Calculated properties

Formula; Symmetry; Functional; Result
trigonal CaEuAu₂Sb₂; #156; r2SCAN+rVV10; site-projected magnetic moment of Eu 6.88 Bohr magnetons
trigonal InPu₂Cl₆; #162; r2SCAN+rVV10; site-projected magnetic moment of Pu 5.08 Bohr magnetons
BaRuO4Cl; P-1; r2SCAN; site-projected magnetic moment of Ru 0.37 Bohr magnetons
orthorhombic Ni₅Ru; #65; r2SCAN; site-projected magnetic moment of Ru 1.60 Bohr magnetons
rhombohedral Cs₂CuNi₃F₁₂; #166; r2SCAN+U; "site-projected magnetic moment of Cu -1.17 Bohr magnetons; site-projected magnetic moment of Ni 1.50 Bohr magnetons"
K5Cd3F12; P-62m; r2SCAN; site-projected magnetic moment of Cd 0.07 Bohr magnetons
orthorhombic La₆CoBi₂; #38; r2SCAN+rVV10; site-projected magnetic moment of Co 1.15 Bohr magnetons
Nb6RhSb; Pm-3; r2SCAN; "site-projected magnetic moment of Nb 0.07 Bohr magnetons; site-projected magnetic moment of Rh 0.20 Bohr magnetons"
monoclinic Cs₂PuO₂F₄; #12; r2SCAN+U; "site-projected magnetic moment of Pu 1.67 Bohr magnetons; site-projected magnetic moment of O -0.11 Bohr magnetons"
monoclinic Rb₄N₂Br₃; #15; r2SCAN+rVV10; site-projected magnetic moment of N 0.15 Bohr magnetons
tetragonal Mn₄Ni₁₅Ga; #123; r2SCAN; site-projected magnetic moment of Ga -0.04 Bohr magnetons
monoclinic Sr₂CaPaO₆; #14; r2SCAN; site-projected magnetic moment of Pa 0.07 Bohr magnetons
litidionite (KNaCuSi₄O₁₀); -; r2SCAN; site-projected magnetic moment of Cu 0.72 Bohr magnetons
triclinic Ac₂AgPuO₈; #2; r2SCAN; site-projected magnetic moment of Pu 1.01 Bohr magnetons
hexagonal La₃N; #193; r2SCAN+rVV10; site-projected magnetic moment of La 0.15 Bohr magnetons
tetragonal Ag₅CoF₈; #82; r2SCAN+U; site-projected magnetic moment of Co 2.64 Bohr magnetons